{"formula": "tetragonal Na2Mn2OSe2", "sg": "I4/mmm", "xc": "PBE, unrelaxed", "mean altermagnetic band splitting calculated with PBE [eV]": 0.551, "PBE maximum altermagnetic splitting ΔE_max [eV]": 1.37, "largest PBE site magnetic moment [μB]": 3.76}